Ba$_4$In$_2$Am$_2$O$_{11}$ [Amm2] / r²SCAN / electrons per atom (filled shells, Ba 5p): 5.9 / band centre from the valence band top (filled shells, Ba 5p): -12.03 eV / electrons per atom (filled shells, In 5s): 0.6 / band centre from the valence band top (filled shells, In 5s): -5.74 eV / electrons per atom (filled shells, In 5p): 0.8 / band centre from the valence band top (filled shells, In 5p): -3.74 eV
YbCoC$_2$ [Amm2] / r²SCAN / electrons per atom (filled shells, C 2p): 3.2 / band centre from the Fermi level (filled shells, C 2p): -5.10 eV
TiMnNi2Pt2Al2 [P-4m2] / r²SCAN / electrons per atom (filled shells, Pt 5d): 9.0 / band centre from the Fermi level (filled shells, Pt 5d): -4.58 eV / electrons per atom (filled shells, Al 3p): 2.6 / band centre from the Fermi level (filled shells, Al 3p): -4.10 eV
Y$_4$AlS$_3$ [Cmmm] / r²SCAN / electrons per atom (filled shells, Y 4d): 2.1 / electrons per atom (filled shells, Al 3p): 2.4 / band centre from the Fermi level (filled shells, Al 3p): -1.28 eV / electrons per atom (filled shells, S 3p): 4.7 / band centre from the Fermi level (filled shells, S 3p): -5.11 eV
Cs$_2$LiCaI$_5$ [Cmc2$_1$] / r²SCAN+rVV10 / electrons per atom (filled shells, Cs 5p): 6.0 / band centre from the valence band top (filled shells, Cs 5p): -7.04 eV / electrons per atom (filled shells, I 5p): 5.7 / band centre from the valence band top (filled shells, I 5p): -1.03 eV
tetragonal Rh$_2$MnSb / r²SCAN / electrons per atom (filled shells, Sb 5p): 3.4 / band centre from the Fermi level (filled shells, Sb 5p): -5.24 eV
RaFe$_2$S$_4$ [I4/m] / r²SCAN / electrons per atom (filled shells, Fe 3d): 6.3 / band centre from the valence band top (filled shells, Fe 3d): -3.51 eV / electrons per atom (filled shells, S 3p): 4.9 / band centre from the valence band top (filled shells, S 3p): -2.63 eV
LiRuF$_6$ [R$\bar{3}$] / r²SCAN / electrons per atom (filled shells, Ru 4d): 5.2 / band centre from the valence band top (filled shells, Ru 4d): -4.27 eV / electrons per atom (filled shells, F 2p): 5.5 / band centre from the valence band top (filled shells, F 2p): -3.03 eV
Cs$_4$AuHCl$_2$ [P2/m] / r²SCAN+rVV10 / electrons per atom (filled shells, Cl 3p): 5.8 / band centre from the valence band top (filled shells, Cl 3p): -2.55 eV
ZnIn2VO6 [P1] / r²SCAN+U / electrons per atom (filled shells, V 3d): 2.9 / band centre from the valence band top (filled shells, V 3d): -3.35 eV / electrons per atom (filled shells, O 2p): 5.0 / band centre from the valence band top (filled shells, O 2p): -3.51 eV
FrRb2Ag3As2 [R-3m] / r²SCAN+rVV10 / electrons per atom (filled shells, As 4p): 4.4 / band centre from the valence band top (filled shells, As 4p): -1.23 eV
Ti$_5$NbRh$_4$ [P4/mmm] / r²SCAN / electrons per atom (filled shells, Ti 3d): 2.8 / band centre from the Fermi level (filled shells, Ti 3d): -2.41 eV / electrons per atom (filled shells, Nb 4d): 4.5 / band centre from the Fermi level (filled shells, Nb 4d): -1.73 eV / electrons per atom (filled shells, Rh 4d): 8.3 / band centre from the Fermi level (filled shells, Rh 4d): -3.54 eV
Mo2O3F [Cmcm] / r²SCAN+U / electrons per atom (filled shells, Mo 4d): 3.9 / band centre from the Fermi level (filled shells, Mo 4d): -4.09 eV / electrons per atom (filled shells, O 2p): 4.9 / band centre from the Fermi level (filled shells, O 2p): -4.82 eV / electrons per atom (filled shells, F 2p): 5.6 / band centre from the Fermi level (filled shells, F 2p): -7.83 eV
Y5SnS5 [C2/m] / r²SCAN+rVV10 / electrons per atom (filled shells, Y 4d): 1.9 / electrons per atom (filled shells, Sn 5s): 1.3 / band centre from the Fermi level (filled shells, Sn 5s): -7.83 eV / electrons per atom (filled shells, Sn 5p): 3.2 / band centre from the Fermi level (filled shells, Sn 5p): -1.96 eV / electrons per atom (filled shells, S 3p): 4.7
KZnVCl6 [C2/c] / r²SCAN+U+rVV10 / electrons per atom (filled shells, Cl 3p): 5.6 / band centre from the valence band top (filled shells, Cl 3p): -2.31 eV
Ce$_2$PtGa [Amm2] / r²SCAN / electrons per atom (filled shells, Ga 4s): 1.2 / band centre from the Fermi level (filled shells, Ga 4s): -6.13 eV / electrons per atom (filled shells, Ga 4p): 2.1 / band centre from the Fermi level (filled shells, Ga 4p): -1.68 eV
Rh5Ga3 [Cmmm] / r²SCAN / electrons per atom (filled shells, Rh 4d): 8.3 / band centre from the Fermi level (filled shells, Rh 4d): -2.61 eV / electrons per atom (filled shells, Ga 4s): 1.1 / band centre from the Fermi level (filled shells, Ga 4s): -7.43 eV / electrons per atom (filled shells, Ga 4p): 2.0 / band centre from the Fermi level (filled shells, Ga 4p): -4.09 eV
BaGdAgTe$_2$Se [Cmcm] / r²SCAN+rVV10 / electrons per atom (filled shells, Ag 4d): 9.8 / band centre from the valence band top (filled shells, Ag 4d): -4.14 eV / electrons per atom (filled shells, Ba 5p): 6.0 / band centre from the valence band top (filled shells, Ba 5p): -13.23 eV / electrons per atom (filled shells, Gd 5d): 1.9 / electrons per atom (filled shells, Gd 4f): 7.1
Ti$_2$CoIrSb$_2$ [Pm] / r²SCAN / electrons per atom (filled shells, Sb 5s): 1.5 / band centre from the valence band top (filled shells, Sb 5s): -10.17 eV / electrons per atom (filled shells, Sb 5p): 3.7 / band centre from the valence band top (filled shells, Sb 5p): -3.69 eV
Al$_{2}$Co$_{2}$Fe$_{2}$IrNi [P$\bar{4}$m2, #115] / r²SCAN / electrons per atom (filled shells, Fe 3d): 6.5 / band centre from the Fermi level (filled shells, Fe 3d): -3.94 eV / electrons per atom (filled shells, Co 3d): 7.8 / band centre from the Fermi level (filled shells, Co 3d): -2.73 eV / electrons per atom (filled shells, Ni 3d): 8.8 / band centre from the Fermi level (filled shells, Ni 3d): -2.89 eV
Rb$_2$PuF$_6$ [P$\bar{3}$m1] / r²SCAN+U / electrons per atom (filled shells, Rb 4p): 6.0 / band centre from the valence band top (filled shells, Rb 4p): -8.56 eV / electrons per atom (filled shells, Pu 6d): 1.2 / band centre from the valence band top (filled shells, Pu 6d): -3.78 eV / electrons per atom (filled shells, Pu 5f): 4.7 / band centre from the valence band top (filled shells, Pu 5f): -1.17 eV
ScZr$_2$Cu [I4/mmm] / r²SCAN / electrons per atom (filled shells, Sc 3d): 1.8 / band centre from the Fermi level (filled shells, Sc 3d): -1.44 eV / electrons per atom (filled shells, Zr 4d): 3.2 / band centre from the Fermi level (filled shells, Zr 4d): -1.25 eV / electrons per atom (filled shells, Cu 3d): 9.7 / band centre from the Fermi level (filled shells, Cu 3d): -3.30 eV
MnUO4 [Imma] / r²SCAN+U / electrons per atom (filled shells, O 2p): 4.7 / band centre from the valence band top (filled shells, O 2p): -3.84 eV
CuFeCr$_2$O$_7$ [P1] / r²SCAN+U / electrons per atom (filled shells, O 2p): 4.9 / band centre from the valence band top (filled shells, O 2p): -4.05 eV
NaCl-type tin antimonide / r²SCAN+rVV10 / electrons per atom (filled shells, Sn 5s): 1.6 / band centre from the Fermi level (filled shells, Sn 5s): -6.94 eV / electrons per atom (filled shells, Sn 5p): 2.3 / band centre from the Fermi level (filled shells, Sn 5p): -3.54 eV / electrons per atom (filled shells, Sb 5s): 1.7 / band centre from the Fermi level (filled shells, Sb 5s): -9.15 eV
CaIrPtGa$_2$ [P4/nmm] / r²SCAN / electrons per atom (filled shells, Ir 5d): 8.3 / band centre from the Fermi level (filled shells, Ir 5d): -2.61 eV / electrons per atom (filled shells, Pt 5d): 9.0 / band centre from the Fermi level (filled shells, Pt 5d): -3.73 eV / electrons per atom (filled shells, Ga 4s): 1.3 / band centre from the Fermi level (filled shells, Ga 4s): -7.07 eV
La-123 (La-123) / r²SCAN / electrons per atom (filled shells, Cu 3d): 9.2 / band centre from the Fermi level (filled shells, Cu 3d): -2.71 eV / electrons per atom (filled shells, O 2p): 5.1 / band centre from the Fermi level (filled shells, O 2p): -2.48 eV
Ba2Cu3As4 [Ibam] / r²SCAN / electrons per atom (filled shells, Ba 5p): 6.0 / band centre from the Fermi level (filled shells, Ba 5p): -13.52 eV / electrons per atom (filled shells, Cu 3d): 9.7 / band centre from the Fermi level (filled shells, Cu 3d): -3.04 eV / electrons per atom (filled shells, As 4s): 1.7 / band centre from the Fermi level (filled shells, As 4s): -11.05 eV
Ca2Pt3Sn5 [Cmc21] / r²SCAN / electrons per atom (filled shells, Pt 5d): 9.1 / band centre from the Fermi level (filled shells, Pt 5d): -3.68 eV / electrons per atom (filled shells, Sn 5s): 1.5 / band centre from the Fermi level (filled shells, Sn 5s): -7.55 eV / electrons per atom (filled shells, Sn 5p): 2.8 / band centre from the Fermi level (filled shells, Sn 5p): -3.34 eV
GdAmV$_2$O$_8$ [I$\bar{4}$m2] / r²SCAN / electrons per atom (filled shells, Am 5f): 6.1 / band centre from the valence band top (filled shells, Am 5f): -0.59 eV / electrons per atom (filled shells, V 3d): 2.9 / band centre from the valence band top (filled shells, V 3d): -5.05 eV / electrons per atom (filled shells, O 2p): 4.8 / band centre from the valence band top (filled shells, O 2p): -4.04 eV
Pd$_2$AuIn$_2$ [Cmc2$_1$] / r²SCAN / electrons per atom (filled shells, In 5p): 2.1 / band centre from the Fermi level (filled shells, In 5p): -3.73 eV
Sc$_6$Zn$_2$Ga [Immm] / r²SCAN / electrons per atom (filled shells, Sc 3d): 1.9 / band centre from the Fermi level (filled shells, Sc 3d): -1.14 eV / electrons per atom (filled shells, Zn 3d): 9.9 / band centre from the Fermi level (filled shells, Zn 3d): -7.33 eV / electrons per atom (filled shells, Ga 4s): 1.3 / band centre from the Fermi level (filled shells, Ga 4s): -6.41 eV